Calculated properties

TaNi₂Cu (space group I4/mmm) (constrained to the HfNi₂Cu lattice) was studied in DFT (r2SCAN), where its mean nearest-neighbour (NN) spacing equals 2.626 angstrom and its average Ta-site bond length (12 nearest neighbors) equals 2.642 angstrom.

Within DFT (r2SCAN), CaWF₆ (space group Fm-3m) (remark: doubtful: two programs disagree under PBEsol) is found to have a mean nearest-neighbour (NN) spacing of 2.005 angstrom and an average W-site bond length (6 nearest neighbors) of 1.971 angstrom.

CdHfO₃ (space group R-3) ((10-10) biaxial strain, ε_∥ = +2.4%, ε_⊥ = 0) was studied in hybrid DFT (HSE06), where its mean nearest-neighbour (NN) spacing equals 2.108 angstrom, its shortest Hf–X distance (X in the first shell) equals 2.061 angstrom and its longest Hf bond length in the first coordination shell equals 2.166 angstrom.

Sc₄SbS₂ (space group Cmcm) ((001) biaxial strain, ε_∥ = -4.5%, ε_⊥ = 0) was studied in DFT (r2SCAN), where its mean nearest-neighbour (NN) spacing equals 2.502 angstrom, its shortest Sb–X distance (X in the first shell) equals 2.797 angstrom and its longest Sb bond length in the first coordination shell equals 2.866 angstrom.

The (10-10) surface of La₆IrCo (space group R-3) (5.9 Å thick film) was studied in DFT (r2SCAN), where its mean nearest-neighbour (NN) spacing equals 2.724 angstrom, its film thickness measured between the outermost atomic centers equals 3.879 angstrom and its shortest interatomic distance equals 2.545 angstrom.

Within DFT (r2SCAN), the (10-11) surface of Sc4HfAl2 (space group R-3m) (8.2 Å film) is found to have a mean nearest-neighbour (NN) spacing of 2.790 angstrom, a film thickness measured between the outermost atomic centers of 7.585 angstrom and a shortest interatomic distance of 2.678 angstrom.

The (110) surface of rock-salt SnAs (space group Fm-3m) (8.1 Å film) was studied in DFT (r2SCAN), where its mean nearest-neighbour (NN) spacing equals 2.719 angstrom, its film thickness measured between the outermost atomic centers equals 6.886 angstrom and its shortest interatomic distance equals 2.704 angstrom.

Within hybrid DFT (HSE06), Pb₂Zn₃Se₃Te₂ (space group R3m) (constrained to the Cd₂Zn₃Se₃Te₂ lattice) is found to have a mean nearest-neighbour (NN) spacing of 2.541 angstrom and an average Pb-site bond length (4 nearest neighbors) of 2.897 angstrom.

2H-BaNiO3 (space group P63/mmc) (+1.5% biaxial strain in the (10-10) plane, other dimensions held) was studied in DFT (r2SCAN), where its mean nearest-neighbour (NN) spacing equals 2.068 angstrom, its shortest Ba–X distance (X in the first shell) equals 2.833 angstrom and its longest Ba bond length in the first coordination shell equals 3.061 angstrom.

The (110) surface of TiPdZn₂ (space group F-43m) (4.3 Å thick film) was studied in DFT (r2SCAN), where its mean nearest-neighbour (NN) spacing equals 2.633 angstrom, its film thickness measured between the outermost atomic centers equals 3.013 angstrom and its shortest interatomic distance equals 2.562 angstrom.

CdZrN₂ (space group P3m1) (constrained to the ZnZrN₂ lattice) was studied in DFT (r2SCAN), where its mean nearest-neighbour (NN) spacing equals 2.083 angstrom and its average Cd-site bond length (4 nearest neighbors) equals 2.172 angstrom.

Within hybrid DFT (HSE06), Sr5SSe4 (space group Immm) (on the lattice of Ba5SSe4) is found to have a mean nearest-neighbour (NN) spacing of 3.268 angstrom and an average Sr-site bond length (6 nearest neighbors) of 3.293 angstrom.

Within DFT (r2SCAN), MgZrIrIn (space group F-43m) ([110] axis strained by +3%, remaining dimensions unchanged) is found to have a mean nearest-neighbour (NN) spacing of 2.848 angstrom, a shortest Ir–X distance (X in the first shell) of 2.839 angstrom and a longest Ir bond length in the first coordination shell of 2.931 angstrom.

The (110) surface of NbRhCuIn (space group F-43m) (11.1 Å thick film) was studied in DFT (r2SCAN), where its mean nearest-neighbour (NN) spacing equals 2.639 angstrom, its film thickness measured between the outermost atomic centers equals 9.299 angstrom and its shortest interatomic distance equals 2.559 angstrom.

InB3N4 (space group Cm) (+1% biaxial strain in the (001) plane, other dimensions held) was studied in DFT (r2SCAN), where its mean nearest-neighbour (NN) spacing equals 1.578 angstrom, its shortest N–X distance (X in the first shell) equals 1.473 angstrom and its longest N bond length in the first coordination shell equals 1.618 angstrom.

A thin film exposing the (110) face of Pt₃Pd₂ (~8 Å slab cut parallel to {100} of the cubic parent structure, with Ni occupying the outermost Pd sites) was studied in DFT-PBEsol, where its mean nearest-neighbour (NN) spacing equals 2.614 angstrom, its thickness between the outermost atoms equals 5.652 angstrom and its distance from a substituted site to the nearest host atom in the film equals 2.584 angstrom.

Within hybrid DFT (HSE06), wolframite-type GaTaO₄ ((001) biaxial strain, ε_∥ = +2.4%, ε_⊥ = 0) is found to have a mean nearest-neighbour (NN) spacing of 1.947 angstrom, a shortest Ta–X distance (X in the first shell) of 1.915 angstrom and a longest Ta bond length in the first coordination shell of 2.158 angstrom.

Ta₂TiMoSi₄ (space group Pmm2) ([010] axis strained by +1%, remaining dimensions unchanged) was studied in DFT (r2SCAN), where its mean nearest-neighbour (NN) spacing equals 2.603 angstrom, its shortest Mo–X distance (X in the first shell) equals 2.567 angstrom and its longest Mo bond length in the first coordination shell equals 2.598 angstrom.

TaHfWMo (space group P4mm) (constrained to the TaNbWMo lattice) was studied in DFT (r2SCAN), where its mean nearest-neighbour (NN) spacing equals 2.767 angstrom and its average Hf-site bond length (8 nearest neighbors) equals 2.829 angstrom.

Within DFT (r2SCAN), the (010) surface of ordered In₀.₇₅Ga₀.₂₅P₀.₂₅Sb₀.₇₅ (space group Cm) (6.6 Å thick film) is found to have a mean nearest-neighbour (NN) spacing of 2.604 angstrom, a film thickness measured between the outermost atomic centers of 5.149 angstrom and a shortest interatomic distance of 2.318 angstrom.

Within DFT-PBEsol, the (100) surface of RuCo2Ni3Al6 (space group P2/m) (6.0 Å film) is found to have a mean nearest-neighbour (NN) spacing of 2.446 angstrom, a film thickness measured between the outermost atomic centers of 4.278 angstrom and a shortest interatomic distance of 2.407 angstrom.

A thin film exposing the (100) face of Sc₂Pt₂Ga (roughly 8 angstroms thick, using the ordered phase's crystallographic axes, outermost gallium atoms replaced by indium) was studied in DFT-PBEsol, where its mean nearest-neighbour (NN) spacing equals 2.626 angstrom, its thickness between the outermost atoms equals 7.206 angstrom and its distance from a substituted site to the nearest host atom in the film equals 2.874 angstrom.

Within DFT-PBEsol, Zr₂IrCo (space group R-3m) (shear strain of +1.5% between the [110] and [001] directions) is found to have a mean nearest-neighbour (NN) spacing of 2.767 angstrom, a shortest Co–X distance (X in the first shell) of 2.765 angstrom and a longest Co bond length in the first coordination shell of 2.808 angstrom.

Within HSE06+D3, In₂Al₂Ga₂Te₅Se (space group Cm) ([010] axis strained by +4.5%, remaining dimensions unchanged) is found to have a mean nearest-neighbour (NN) spacing of 2.621 angstrom, a shortest Ga–X distance (X in the first shell) of 2.427 angstrom and a longest Ga bond length in the first coordination shell of 2.727 angstrom.